DFT results

Within r2SCAN+rVV10 and r2SCAN, Cs2Te2 [Pbam] is found to have a strongest infrared line wavenumber of 78 cm⁻¹, an intensity of the strongest IR band of 54.8 km/mol, a total integrated IR intensity of 153 km/mol and a maximum polar-mode LO frequency ωLO of 99 cm⁻¹.

FeRhIrPt [Pmmm] was studied in r²SCAN, where its C11 equals 395 GPa, its C12 equals 217 GPa, its C13 equals 214 GPa, its C22 equals 398 GPa, its C23 equals 176 GPa and its C33 equals 415 GPa.

SrCoAs2O7 [P21/c] was studied in r2SCAN+U, where its theoretical bandgap equals 3.3 eV.

The (010) surface of SrCa3IrO6 [C2] (ending in 2 Sr over 2 O) was studied in r²SCAN, where its WF equals 2.2 eV.

Within r2SCAN+rVV10, P-6m2 TaN(11-20) on P42/mnm MoO2(101) is found to have an interface separation energy of 4.17 J m-2 and a minimum interfacial distance of 2.09 Å.

Within r²SCAN, LaPd2Zn [Pnma] is found to have an absolute value of the nuclear quadrupole coupling constant of palladium of 135 MHz, a highest zero-field quadrupole resonance frequency of the Pd nuclei of 37.5 MHz, an electric field gradient Vzz at Zn of 6.35 ×10²¹ V/m², an asymmetry parameter η of the Zn EFG tensor of 0.24, an absolute value of the nuclear quadrupole coupling constant of zinc of 18.7 MHz and a highest zero-field quadrupole resonance frequency of the Zn nuclei of 5.56 MHz.

Within full matrix elements in PBEsol, on HSE06's bands, BaHoAgSe3 [Cmcm] is found to have a hole mobility calculated with full matrix elements of 35 cm2/V·s.

Within r²SCAN, MgZnZrO4 [Imma] is found to have a mean atoms-in-molecules (AIM) basin volume for Mg of 4.6 Å³, a mean atoms-in-molecules (AIM) basin volume for Zn of 11.2 Å³, a mean atoms-in-molecules (AIM) basin volume for Zr of 9.8 Å³ and a mean atoms-in-molecules (AIM) basin volume for O of 14.1 Å³.

CsZnPuSe3 [Cmcm] was studied in r2SCAN+rVV10, where its formation enthalpy equals -1.5 eV atom⁻¹.

Within r²SCAN, AgPd(BF4)F2 [P1] is found to have an electron Fröhlich parameter αe of 16.9, a Fröhlich polaron coupling constant for holes of 9.66 and an average ħω_LO of 28 meV.

Ag6Ga [R-3m] was studied in r²SCAN, where its imaginary part of the dielectric constant due to interband transitions at 0.5 eV equals 77, its imaginary part of the dielectric constant due to interband transitions at 0.75 eV equals 33, its imaginary part of the dielectric constant due to interband transitions at 1 eV equals 16, its imaginary part of the dielectric constant due to interband transitions at 1.25 eV equals 12, its imaginary part of the dielectric constant due to interband transitions at 1.5 eV equals 7.4 and its imaginary part of the dielectric constant due to interband transitions at 2 eV equals 3.7.

Al3Tl2P3S3 [Pm] was studied in PBEsol, where its lowest q = 0 optical phonon frequency ν_opt (minus sign if imaginary) equals 28.92 cm⁻¹.

ordered In2.5Ga0.5NAs2 [Cm] (-3% biaxial strain in the (010) plane) was studied in r²SCAN, where its cell volume per atom equals 22 Å^3/atom.

La8Ir3Au3N [R-3m] was studied in r²SCAN, where its La 5d electron count per atom (filled states) equals 2.0, its occupied La 5d band center relative to the Fermi level equals -2.57 eV, its La 4f electron count per atom (filled states) equals 0.2, its occupied La 4f band center relative to the Fermi level equals -2.32 eV, its Ir 5d electron count per atom (filled states) equals 8.0 and its occupied Ir 5d band center relative to the Fermi level equals -2.72 eV.

MgBeSi2C3 [P63/mmc] was studied in r2SCANh, where its theoretical minimum direct energy gap equals 3.86 eV, its mass density equals 3.10 g/cm3 and its signed distance to the hull of all other phases (positive above) equals 94 meV per atom.

Within r2SCAN+rVV10, Gd4CoAt5 [P-1] is found to have a Gd 5d contribution to N(EF) in states per eV per Gd atom of 0.26, a Gd 4f contribution to N(EF) in states per eV per Gd atom of 0.017, a Co 3d contribution to N(EF) in states per eV per Co atom of 0.011 and an At 6p contribution to N(EF) in states per eV per At atom of 0.021.

Na5TlSn3 [P21/c] was studied in r²SCAN, where its hole effective mass along b equals 0.44 m_e, its effective hole mass along a direction tilted 5° from the c axis equals 0.49 m_e and its effective mass of holes at 5° to the bc-plane normal equals 1.9 m_e.

Within HSE06, ScIn2CrO6 [R3] is found to have a theoretical minimum direct energy gap of 3.77 eV.

Within r²SCAN, LaIrIn [Pnma] is found to have a mean atoms-in-molecules (AIM) basin volume for La of 21.5 Å³, a mean atoms-in-molecules (AIM) basin volume for Ir of 27.5 Å³ and a mean atoms-in-molecules (AIM) basin volume for In of 20.5 Å³.

Within r²SCAN, Hf3SiO8 [P-43m] is found to have a bulk modulus B of 253 GPa.

Within r²SCAN, LaAuAl3 [I4mm] is found to have an imaginary part of the dielectric constant due to interband transitions at 0.5 eV of 13, an imaginary part of the dielectric constant due to interband transitions at 0.75 eV of 48, an imaginary part of the dielectric constant due to interband transitions at 1 eV of 39, an imaginary part of the dielectric constant due to interband transitions at 1.25 eV of 34, an imaginary part of the dielectric constant due to interband transitions at 1.5 eV of 29 and an imaginary part of the dielectric constant due to interband transitions at 2 eV of 24.

Rb2KNiF6 [I4/mmm] was studied in r2SCAN+U, where its n-type DOS effective mass equals 2.5 m_e, its effective density of states at the conduction band edge at 300 K equals 1e+20 per cm³, its gap to the next-higher conduction band in the same spin channel equals 4.96 eV, its energy distance to the bottom of the conduction band of opposite spin equals 1.40 eV, its valence-band hole effective mass equals 3.8 m_e and its density of states effective mass of holes equals 8.0 m_e.

Within r²SCAN, LaPt2SnSb [P4/nmm] is found to have a La 5d electron count per atom (filled states) of 2.1, an occupied La 5d band center relative to the Fermi level of -2.54 eV, a La 4f electron count per atom (filled states) of 0.2, an occupied La 4f band center relative to the Fermi level of -1.85 eV, a Pt 5d electron count per atom (filled states) of 9.1 and an occupied Pt 5d band center relative to the Fermi level of -3.68 eV.

CdHgZn4S6 [P3m1] was studied in MACE-MPA-0+D3(BJ) (machine-learned potential), where its bulk modulus B equals 68 GPa.